| crystal | space group | functional | result |
|---|---|---|---|
| trigonal RbTlCaBr6 | #163 | r2SCAN + spin-orbit coupling | spin splitting of the valence band 0.00 meV; valence-band spin-splitting coefficient α 0.00 eV Å; conduction band spin-splitting energy 0.00 meV; SOC-induced spin-splitting parameter α (conduction band) 0.00 eV Å |
| tetragonal Cs3Li2GaMo4O16 | #122 | r2SCAN + spin-orbit coupling | spin splitting of the valence band 0.00 meV; conduction band spin-splitting energy 0.00 meV |
| TlBS2 | R-3m | r2SCAN + spin-orbit coupling | spin splitting of the valence band 0.00 meV; valence-band spin-splitting coefficient α 0.00 eV Å; conduction band spin-splitting energy 0.00 meV; SOC-induced spin-splitting parameter α (conduction band) 0.00 eV Å |
| orthorhombic ZnSeO4 | #31 | r2SCAN + spin-orbit coupling | spin splitting of the valence band 0.00 meV; conduction band spin-splitting energy 0.00 meV |
| triclinic BaAu2SiSe3S | #1 | r2SCAN + spin-orbit coupling | spin splitting of the valence band 17 meV; valence-band spin-splitting coefficient α 0.30 eV Å; conduction band spin-splitting energy 0.00 meV; SOC-induced spin-splitting parameter α (conduction band) 0.20 eV Å |
| orthorhombic CuInZrS3 | #63 | r2SCAN + spin-orbit coupling | spin splitting of the valence band 0.00 meV; valence-band spin-splitting coefficient α 0.00 eV Å; conduction band spin-splitting energy 0.00 meV; SOC-induced spin-splitting parameter α (conduction band) 0.00 eV Å |
| monoclinic C15H13Cl2N3O5 | #9 | r2SCAN + spin-orbit coupling | spin splitting of the valence band 0.00 meV; conduction band spin-splitting energy 0.00 meV |
| tetragonal Hf2TiNi4Sb4 | #121 | r2SCAN + spin-orbit coupling | spin splitting of the valence band 2 meV; valence-band spin-splitting coefficient α 0.10 eV Å; conduction band spin-splitting energy 8 meV |
| LiTiCoSi | F-43m | r2SCAN + spin-orbit coupling | spin splitting of the valence band 0.00 meV; conduction band spin-splitting energy 0.00 meV |
| Ca2Ti6O11N2 | Cm | r2SCAN + spin-orbit coupling | spin splitting of the valence band 5 meV; conduction band spin-splitting energy 0.00 meV |
| monoclinic Ca2(O2)Cl2 | #12 | r2SCAN + spin-orbit coupling | spin splitting of the valence band 0.00 meV; valence-band spin-splitting coefficient α 0.00 eV Å; conduction band spin-splitting energy 0.00 meV; SOC-induced spin-splitting parameter α (conduction band) 0.00 eV Å |
| C2H10N12O | P-1 | r2SCAN + spin-orbit coupling | spin splitting of the valence band 0.00 meV; valence-band spin-splitting coefficient α 0.00 eV Å; conduction band spin-splitting energy 0.00 meV; SOC-induced spin-splitting parameter α (conduction band) 0.00 eV Å |